Calculated properties

r2SCAN+rVV10 run on Rb2NpSe3 (C2/m) finished: calculated E_gap = 1.10 eV
r2SCAN with HSE06 band edges run on BaGeTeO₆ (#149), Sb(Te) (remark: further charges may be stable) finished: emission FWHM at room temperature for electron capture in charge state 0 = 0.82 eV